Formula  Space group  Method  Remark  Result
BaFePoO$_6$  #5  r2SCAN+U  -  volume of the conventional unit cell 283.5 Å³; number of formula units Z 2
Y$_2$ZnIn  #123  DFT-PBEsol  -  volume of the conventional unit cell (Z = 1) 94.45 Å³
ZrHfSi$_4$  #12  SevenNet-0 (machine-learned potential)  -  volume of the conventional unit cell 399.5 Å³; number of formula units Z 4; volume per atom 16.65 Å³
KHClI  Pm  DFT-PBEsol  doubtful  volume of the conventional unit cell 143.7 Å³; number of formula units Z 1
sinoite (Si$_2$N$_2$O)  -  PET-OMat-S (machine-learned potential)  -  volume of the conventional unit cell (Z = 4) 243.2 Å³
SrGe2  P6/mmm  DFT (LDA)  -  volume of the conventional unit cell (Z = 1) 72.00 Å³; volume per atom 24.00 Å³
InAlPAs  Pmc21  DFT-PBEsol  -  volume of the conventional unit cell 191.6 Å³; number of atoms in the cell 8; volume per atom 23.95 Å³
C$_{16}$H$_{11}$BrO  #14  PET-OMat-S+D3(BJ) (machine-learned potential)  -  volume of the conventional unit cell (116 atoms) 1184 Å³
Ga$_2$Sc$_3$InN$_6$  #1  DFT-PBEsol  doubtful: it relaxed to a cell whose proportions differ from the given one's by over 8%  volume of the conventional unit cell (Z = 1) 161.2 Å³
Ba3ScPt4  P4/mmm  DFT-HSE06  -  volume of the conventional unit cell (Z = 1) 200.0 Å³
NiCu$_2$Ag$_2$  #8  WC  -  volume of the conventional unit cell (Z = 2) 134.1 Å³; volume per atom 13.41 Å³
alpha-PbO2-type GeO2  Pbcn  rev-vdW-DF2  -  volume of the conventional unit cell 115.6 Å³; number of formula units Z 4
B2NP  P3m1  DFT-PBEsol  -  volume of the conventional unit cell 34.77 Å³; number of formula units Z 1
GaF3  R-3c  MACE-MPA-0 (a learned potential that was trained on PBE), at its own relaxed structure and not DFT's  -  volume of the conventional unit cell (hexagonal axes, 24 atoms) 299.3 Å³
TiTaN$_2$  #156  DFT-PBE  -  volume of the conventional unit cell (Z = 1) 50.51 Å³
Au$_4$Co$_2$Pd$_3$Sb$_3$  #156  MACE-MPA-0 (machine-learned potential)  -  volume of the conventional unit cell (12 atoms) 242.8 Å³
CoSn$_2$  #140  SevenNet-0 (machine-learned potential)  -  volume of the conventional unit cell 222.9 Å³; number of formula units Z 4
BaCO$_3$  #186  DFT-r2SCAN  -  volume of the conventional unit cell (Z = 2) 151.4 Å³
Pt$_2$Pd  #139  EAM (force field)  -  volume of the conventional unit cell 89.22 Å³; number of atoms in the cell 6; volume per atom 14.87 Å³
BaLuO$_6$Cl  #149  DFT-PBEsol  -  volume of the conventional unit cell (Z = 1) 130.6 Å³
Sc4Mg4O3  F-43m  r2SCAN+rVV10  -  volume of the conventional unit cell (Z = 4) 854.5 Å³; volume per atom 19.42 Å³
filled skutterudite CeFe4P12  Im-3  DFT-PBE  -  volume of the conventional unit cell (Z = 2) 472.6 Å³; volume per atom 13.90 Å³
Sc2S2Te  P-3m1  DFT-PBEsol  -  volume of the conventional unit cell 110.7 Å³; number of formula units Z 1
Rb$_2$PdCr$_9$S$_{16}$  #1  DFT-r2SCAN  -  volume of the conventional unit cell (28 atoms) 534.8 Å³; volume per atom 19.10 Å³